* ordered Cd₀.₂Zn₀.₈O (No. 119): GW (G₀W₀@r²SCAN) quasiparticle renormalization factor Z at the VBM 0.73, quasiparticle weight at the conduction band minimum 0.79
* Ag2HgSnS4 (Pmn21): GW (G₀W₀@r²SCAN) quasiparticle renormalization factor Z at the VBM 0.71, quasiparticle weight at the conduction band minimum 0.75
* IrSb₃ (iridium triantimonide) (No. 204): GW (G₀W₀@r²SCAN) quasiparticle renormalization factor Z at the VBM 0.76, quasiparticle weight at the conduction band minimum 0.74